First-principles data

According to r2SCAN meta-GGA, the Mo-Ru-Zn compound MoRu2Zn (P4/mmm) has a plasma frequency of 4.87 eV, a root-mean-square Fermi velocity of 4.49 ×10⁵ m/s, a λ × ρ_0 of 10.4 ×10⁻¹⁶ Ω m², a lowest free-carrier plasma energy of 2.64 eV, a plasma frequency along the direction where it is highest of 5.67 eV and a resistivity–mean free path product along the best axis of 7.77 ×10⁻¹⁶ Ω m².
At the r2SCAN meta-GGA level, barium rhodium tin antimonide (BaRh2SnSb) (P4/nmm) shows a plasma frequency of 3.61 eV, a root-mean-square Fermi velocity of 3.96 ×10⁵ m/s, a λ × ρ_0 of 16.6 ×10⁻¹⁶ Ω m², a lowest free-carrier plasma energy of 2.17 eV, a plasma frequency along the direction where it is highest of 4.15 eV and a resistivity–mean free path product along the best axis of 12.8 ×10⁻¹⁶ Ω m².
According to r2SCAN meta-GGA, V2NiP3 (C2/m) has a plasma frequency of 2.00 eV, a root-mean-square Fermi velocity of 2.17 ×10⁵ m/s, a λ × ρ_0 of 29.1 ×10⁻¹⁶ Ω m², a lowest free-carrier plasma energy of 1.73 eV, a plasma frequency along the direction where it is highest of 2.33 eV and a resistivity–mean free path product along the best axis of 22.1 ×10⁻¹⁶ Ω m².
At the r2SCAN meta-GGA level, the Ce-Pt-Sn compound CePt2Sn2 (P4/nmm) shows a plasma frequency of 4.33 eV, a root-mean-square Fermi velocity of 5.32 ×10⁵ m/s, a lowest free-carrier plasma energy of 3.13 eV and a plasma frequency along the direction where it is highest of 4.82 eV.
At the r2SCAN meta-GGA level, lanthanum rhodium aluminum silicide (La3RhAl3Si2) (P-62m) shows a plasma frequency of 2.56 eV, a root-mean-square Fermi velocity of 4.12 ×10⁵ m/s, a λ × ρ_0 of 31.7 ×10⁻¹⁶ Ω m², a lowest free-carrier plasma energy of 2.31 eV, a plasma frequency along the direction where it is highest of 3.00 eV and a resistivity–mean free path product along the best axis of 21.0 ×10⁻¹⁶ Ω m².
At the r2SCAN meta-GGA level, the Sc-Zr compound Sc5Zr3 (Cmmm) shows a plasma frequency of 2.39 eV, a root-mean-square Fermi velocity of 2.03 ×10⁵ m/s, a λ × ρ_0 of 18.9 ×10⁻¹⁶ Ω m², a lowest free-carrier plasma energy of 1.97 eV, a plasma frequency along the direction where it is highest of 2.71 eV and a resistivity–mean free path product along the best axis of 14.8 ×10⁻¹⁶ Ω m².
At the r2SCAN meta-GGA level, the Sc-Ni-Rh-Sn compound Sc3Ni2RhSn3 (P-62m) shows a plasma frequency of 2.96 eV, a root-mean-square Fermi velocity of 4.10 ×10⁵ m/s, a λ × ρ_0 of 24.1 ×10⁻¹⁶ Ω m², a lowest free-carrier plasma energy of 1.22 eV, a plasma frequency along the direction where it is highest of 4.83 eV and a resistivity–mean free path product along the best axis of 9.45 ×10⁻¹⁶ Ω m².
According to r2SCAN meta-GGA, molybdenum platinum silicide (MoPt3Si4) (Pnma) has a plasma frequency of 3.10 eV, a root-mean-square Fermi velocity of 5.26 ×10⁵ m/s, a λ × ρ_0 of 29.7 ×10⁻¹⁶ Ω m², a lowest free-carrier plasma energy of 2.05 eV, a plasma frequency along the direction where it is highest of 3.86 eV and a resistivity–mean free path product along the best axis of 22.9 ×10⁻¹⁶ Ω m².
According to r2SCAN meta-GGA, Ca2LaAu2 (P21/m) has a plasma frequency of 2.76 eV, a root-mean-square Fermi velocity of 3.54 ×10⁵ m/s, a λ × ρ_0 of 24.7 ×10⁻¹⁶ Ω m², a lowest free-carrier plasma energy of 2.25 eV, a plasma frequency along the direction where it is highest of 3.37 eV and a resistivity–mean free path product along the best axis of 17.2 ×10⁻¹⁶ Ω m².
According to r2SCAN meta-GGA, cubic nickel diphosphide has a plasma frequency of 0.78 eV, a root-mean-square Fermi velocity of 2.38 ×10⁵ m/s and a λ × ρ_0 of 216 ×10⁻¹⁶ Ω m².
According to r2SCAN meta-GGA, Co3Si4 (C2/m) has a plasma frequency of 3.88 eV, a root-mean-square Fermi velocity of 3.51 ×10⁵ m/s, a λ × ρ_0 of 12.5 ×10⁻¹⁶ Ω m², a lowest free-carrier plasma energy of 2.66 eV, a plasma frequency along the direction where it is highest of 4.97 eV and a resistivity–mean free path product along the best axis of 7.85 ×10⁻¹⁶ Ω m².
At the r2SCAN meta-GGA level, ScCoIrAl (F-43m) shows a plasma frequency of 1.36 eV, a root-mean-square Fermi velocity of 3.27 ×10⁵ m/s and a λ × ρ_0 of 101 ×10⁻¹⁶ Ω m².
At the r2SCAN meta-GGA level, ZrTiCS (P-6m2) shows a plasma frequency of 2.80 eV, a root-mean-square Fermi velocity of 4.36 ×10⁵ m/s, a λ × ρ_0 of 30.5 ×10⁻¹⁶ Ω m², a lowest free-carrier plasma energy of 2.00 eV, a plasma frequency along the direction where it is highest of 3.13 eV and a resistivity–mean free path product along the best axis of 24.8 ×10⁻¹⁶ Ω m².
At the r2SCAN meta-GGA level, Hf4Zr5 (I4/mmm) shows a plasma frequency of 4.98 eV, a root-mean-square Fermi velocity of 3.99 ×10⁵ m/s, a λ × ρ_0 of 8.58 ×10⁻¹⁶ Ω m², a lowest free-carrier plasma energy of 4.95 eV, a plasma frequency along the direction where it is highest of 5.04 eV and a resistivity–mean free path product along the best axis of 8.20 ×10⁻¹⁶ Ω m².
At the r2SCAN+U level, Li4FeO(PO4)2 (C2/m) shows a plasma frequency of 0.31 eV, a root-mean-square Fermi velocity of 0.61 ×10⁵ m/s, a λ × ρ_0 of 378 ×10⁻¹⁶ Ω m², a lowest free-carrier plasma energy of 0.09 eV, a plasma frequency along the direction where it is highest of 0.51 eV and a resistivity–mean free path product along the best axis of 157 ×10⁻¹⁶ Ω m².
According to r2SCAN meta-GGA, lanthanum hafnium platinum germanide (La2HfPt4Ge3) (P-4m2) has a plasma frequency of 2.99 eV, a root-mean-square Fermi velocity of 3.39 ×10⁵ m/s, a λ × ρ_0 of 20.7 ×10⁻¹⁶ Ω m², a lowest free-carrier plasma energy of 2.37 eV, a plasma frequency along the direction where it is highest of 3.25 eV and a resistivity–mean free path product along the best axis of 17.7 ×10⁻¹⁶ Ω m².
According to r2SCAN meta-GGA, the Sc-Mg compound ScMg (Pmmn) has a plasma frequency of 2.76 eV, a root-mean-square Fermi velocity of 2.62 ×10⁵ m/s, a λ × ρ_0 of 19.1 ×10⁻¹⁶ Ω m², a lowest free-carrier plasma energy of 1.99 eV, a plasma frequency along the direction where it is highest of 3.28 eV and a resistivity–mean free path product along the best axis of 15.7 ×10⁻¹⁶ Ω m².
According to r2SCAN meta-GGA, calcium copper gallium germanide (Ca3CuGa3Ge2) (P-62m) has a plasma frequency of 3.40 eV, a root-mean-square Fermi velocity of 6.83 ×10⁵ m/s, a λ × ρ_0 of 30.4 ×10⁻¹⁶ Ω m², a lowest free-carrier plasma energy of 3.19 eV, a plasma frequency along the direction where it is highest of 3.78 eV and a resistivity–mean free path product along the best axis of 22.8 ×10⁻¹⁶ Ω m².
At the r2SCAN meta-GGA level, the La-Rh-Zn compound La3Rh7Zn2 (R-3m) shows a plasma frequency of 1.99 eV, a root-mean-square Fermi velocity of 2.46 ×10⁵ m/s, a λ × ρ_0 of 34.1 ×10⁻¹⁶ Ω m², a lowest free-carrier plasma energy of 1.20 eV, a plasma frequency along the direction where it is highest of 2.29 eV and a resistivity–mean free path product along the best axis of 26.1 ×10⁻¹⁶ Ω m².
According to r2SCAN meta-GGA, Au2Sb3 (R-3m) has a plasma frequency of 8.74 eV, a root-mean-square Fermi velocity of 12.2 ×10⁵ m/s, a λ × ρ_0 of 8.27 ×10⁻¹⁶ Ω m², a lowest free-carrier plasma energy of 8.58 eV, a plasma frequency along the direction where it is highest of 9.06 eV and a resistivity–mean free path product along the best axis of 7.75 ×10⁻¹⁶ Ω m².
At the r2SCAN meta-GGA level, AcZnAl3 (I4mm) shows a plasma frequency of 3.62 eV, a root-mean-square Fermi velocity of 6.68 ×10⁵ m/s, a λ × ρ_0 of 26.5 ×10⁻¹⁶ Ω m², a lowest free-carrier plasma energy of 2.96 eV, a plasma frequency along the direction where it is highest of 3.91 eV and a resistivity–mean free path product along the best axis of 23.6 ×10⁻¹⁶ Ω m².
At the r2SCAN meta-GGA level, CrPd14Te (P4/mmm) shows a plasma frequency of 3.17 eV, a root-mean-square Fermi velocity of 2.28 ×10⁵ m/s, a λ × ρ_0 of 12.6 ×10⁻¹⁶ Ω m², a lowest free-carrier plasma energy of 3.05 eV, a plasma frequency along the direction where it is highest of 3.23 eV and a resistivity–mean free path product along the best axis of 12.3 ×10⁻¹⁶ Ω m².
At the r2SCAN meta-GGA level, the Sc-Rh-Sn compound ScRhSn2 (Cmcm) shows a plasma frequency of 3.59 eV, a root-mean-square Fermi velocity of 4.71 ×10⁵ m/s, a λ × ρ_0 of 20.1 ×10⁻¹⁶ Ω m², a lowest free-carrier plasma energy of 3.15 eV, a plasma frequency along the direction where it is highest of 3.85 eV and a resistivity–mean free path product along the best axis of 18.6 ×10⁻¹⁶ Ω m².
At the r2SCAN meta-GGA level, the Y-Ni-Ga compound YNi2Ga (Pmma) shows a plasma frequency of 4.24 eV, a root-mean-square Fermi velocity of 4.71 ×10⁵ m/s, a λ × ρ_0 of 13.6 ×10⁻¹⁶ Ω m², a lowest free-carrier plasma energy of 3.78 eV, a plasma frequency along the direction where it is highest of 4.73 eV and a resistivity–mean free path product along the best axis of 10.6 ×10⁻¹⁶ Ω m².